DFT results

1. rhombohedral Li2CsAs (R-3m): PBEsol+D3(BJ) electron effective mass 0.21 m0